Simulation summary

r²SCAN gives orthorhombic AgZn<sub>2</sub>Al<sub>3</sub> [Cmc2<sub>1</sub>] a unit cell volume (24 atoms) of 406.1 Å³. r²SCAN gives orthorhombic U<sub>2</sub>Sn<sub>5</sub>Bi [Pmmm] a unit cell volume of 209.6 Å³ and a number of formula units Z of 1.